First-principles data

compound  symmetry  method  remark  total magnetic moment [μB per formula unit]
orthorhombic BaMg2RhH8  Pmmm, No. 47  r2SCAN+rVV10  -  0.00
tetragonal CoGa3  P42/mnm, No. 136  HSE06+D3  -  0.00
Zn5Mn4O9  Cmc21  DFT (r2SCAN)  -  0.00
hexagonal Pd6SiAs2  P-62m, No. 189  DFT (r2SCAN)  -  0.00
trigonal HeMg12  P-31m, No. 162  DFT (r2SCAN)  -  0.00
L12 FePt3  Pm-3m, No. 221  DFT-LDA  not the ground state  4.16
ZrVW  P3m1  DFT (PBE)  -  0.00
trigonal U3ZrN4S2  P-3m1, No. 164  DFT (r2SCAN)  the magnetic order is undecided  0.00
ZrTiSi  I4/mmm  DFT (PBEsol)  -  0.00
trigonal NaVSeO4  P-3m1, No. 164  PBE+U  another spin order may be lower  2.00
Ba2Pd2Hg  Immm  r2SCAN+rVV10  -  0.00
tetragonal Ru3Mo3N4  P4mm, No. 99  vdW-DF-cx  -  0.48